{"compound": "tetragonal AlSr2NbO6", "space_group": "P4/mmm", "method": "mBJ", "hole effective mass (harmonic mean over directions) [m_0]": 1.458}
{"compound": "Mg2Au4SeS7", "space_group": "P1", "method": "optPBE-vdW", "remark": "doubtful", "hole effective mass (harmonic mean over directions) [m_0]": 1.054}
{"compound": "ScAl6BN8", "space_group": "P3m1", "method": "rev-vdW-DF2", "hole effective mass (harmonic mean over directions) [m_0]": 1.011}
{"compound": "monoclinic C3H5ClN2Se", "space_group": "P21/c", "method": "DFT-LDA", "remark": "doubtful", "hole effective mass (harmonic mean over directions) [m_0]": 3.882}
{"compound": "rhombohedral CsSbS2", "space_group": "R3m", "method": "mTASK", "hole effective mass (harmonic mean over directions) [m_0]": 1.546}
{"compound": "trigonal InSbSSe2", "space_group": "P3m1", "method": "r2SCAN meta-GGA", "hole effective mass (harmonic mean over directions) [m_0]": 0.530}
{"compound": "C12H12N2Te2", "space_group": "P-1", "system": "at 8 GPa", "method": "DFT-LDA", "hole effective mass (harmonic mean over directions) [m_0]": 0.695}
{"compound": "Ga4TiO8", "space_group": "C2/m", "system": "at 6 GPa", "method": "r2SCAN meta-GGA", "hole effective mass (harmonic mean over directions) [m_0]": 3.189}
{"compound": "InGaSe3", "space_group": "C2/m", "system": "sheet, 2 layers", "method": "rVV10", "hole effective mass (harmonic mean over directions) [m_0]": 0.803}
{"compound": "SrHN", "space_group": "Cmcm", "method": "DFT (PBEsol)", "hole effective mass (harmonic mean over directions) [m_0]": 0.519}
{"compound": "monoclinic ordered GeSe0.25Te0.75", "space_group": "Pm", "method": "r2SCAN meta-GGA", "remark": "doubtful", "hole effective mass (harmonic mean over directions) [m_0]": 0.213}
{"compound": "SnS", "system": "nanosheet", "method": "DFT (PBEsol)", "hole effective mass (harmonic mean over directions) [m_0]": 0.157}
{"compound": "monoclinic Ag2HgSnSeS3", "space_group": "Cm", "method": "HSE06 hybrid DFT", "hole effective mass (harmonic mean over directions) [m_0]": 0.297, "mixing energy relative to Ag2HgSnS4 and Ag2HgSnSe4 in the I-42m structure [meV per atom]": 1.735}
{"compound": "Zr2PtNiGe2", "space_group": "R3m", "method": "SCAN+rVV10", "hole effective mass (harmonic mean over directions) [m_0]": 0.646}
{"compound": "tetragonal BaInAlO4", "space_group": "I4mm", "method": "WC", "hole effective mass (harmonic mean over directions) [m_0]": 1.609}
{"compound": "Cu6TiWSe8", "space_group": "F-43m", "method": "DFT (PBEsol)", "hole effective mass (harmonic mean over directions) [m_0]": 0.679}